Simulation summary

MoNbNiW (F$\bar{4}$3m, cubic) by DFT (PBE) => volume of the unit cell 244.5 Å³, number of atoms in the cell 16
ordered Hg$_{0.4}$Zn$_{0.6}$S$_{0.8}$Se$_{0.2}$ (Imm2, orthorhombic) by PET-MAD-S 1.6 (machine-learned potential) => volume of the unit cell (20 atoms) 452.7 Å³
CoO$_6$SnY$_2$ (R3, rhombohedral) by r²SCAN+U+rVV10 => volume of the unit cell (hexagonal axes) 376.2 Å³, number of atoms in the cell 30
MnTi2NbO8 (Cmmm) by r²SCAN+U => volume of the unit cell 260.4 Å³, number of formula units Z 2, volume per atom 10.85 Å³